Computed values

formula	space group	system	method	remark	result
Bi2Te2S	P21/m	-	r²SCAN + SOC	The undoped crystal's own electrons and holes change the coefficient by 10 μV/K or more up to 10¹⁹ per cm³ at 300 K, up to 10²⁰ at 600 K and up to 10²¹ at 900 K, and the second set's often at heavier doping and lower temperature too. Those values, of which some even have their sign reversed, hang on the gap, and on giving electrons and holes the same relaxation time. r2SCAN usually makes a gap too narrow. HSE06 gives these bands a gap of 0.18 eV	Seebeck coefficient α (undoped, direction of maximum σ, T = 300 K) -238 μV K⁻¹; Seebeck coefficient α (undoped, direction of maximum σ, T = 600 K) -225 μV K⁻¹; Seebeck coefficient α (undoped, direction of maximum σ, T = 900 K) -206 μV K⁻¹; zero-doping Seebeck coefficient at room temperature in the second most conductive principal direction -30 μV K⁻¹; zero-doping Seebeck coefficient at 600 K in the second most conductive principal direction 38 μV K⁻¹; zero-doping Seebeck coefficient at 900 K in the second most conductive principal direction 56 μV K⁻¹
Al3Cu2Ni(101) surface	No. 123	11.2 Å thin film	vdW-DF3-opt1	-	electron work function 4.41 eV
ZrNbHgC	P63mc	-	r2SCAN	-	calculated bandgap energy 0.00 eV
NaSe2Tl3	No. 12	-	r²SCAN+rVV10	-	distance to the convex hull 30 meV/atom; atomization energy per atom 2.87 eV per atom; calculated density 7.04 g/cc; SOC-corrected formation energy -0.551 eV per atom
Cr3Cu2HfS8	No. 53	paired Cr-on-Hf and Hf-on-Cr antisites, charge: 0	r2SCAN	-	ΔE for site exchange of a nearby atom pair -0.02 eV
Al2F2O4Si	No. 62	holes	r²SCAN + SOC	-	maximum power factor divided by relaxation time at room temperature 8.1 ×10¹⁰ W/(m K² s); maximum power factor divided by relaxation time at 600 K 18 ×10¹⁰ W/(m K² s); maximum power factor divided by relaxation time at 900 K 23 ×10¹⁰ W/(m K² s)
N2V3	No. 167	-	PBEsol	-	DOS within ~0.2 eV of EF 0.730 states/eV per atom; Hill shear modulus 143.6 GPa; polycrystalline Young's modulus (Hill) 372.1 GPa; c11 499.2 GPa; c12 171.6 GPa; c13 232.9 GPa
Bi2CaLa2	No. 127	-	r2SCAN	-	bandwidth of hyperbolic dispersion 0.00 eV; CIELAB chroma 1; CIELAB L* 69; redness (a*) 0.00; CIE 1976 colour parameter b* -1; planar-surface αs 59 %
CsGaGeMn8Se4	No. 123	-	HSE06	-	calculated smallest valence-to-conduction band separation at the same k-point 1.09 eV
Ba2FeTaO6	Fm-3m	at 300 K	r²SCAN+U	-	third-order force as a percentage of the second-order force for classical thermal displacements 15; percentage share of four-phonon interactions in the scattering of heat-conducting phonons 7; percent of lattice heat conduction due to interband phonon tunneling 6
AuGaMg2Se4	No. 121	P = 2 GPa	HSE06	-	lowest ω_opt(Γ) (< 0 if imaginary) 19.02 cm-1
AuRb3Se2	No. 167	-	r²SCAN+rVV10	-	distance to the convex hull 0.0 meV/atom; atomization energy per atom 3.04 eV per atom; calculated density 4.43 g/cc; SOC-corrected formation energy -1.079 eV per atom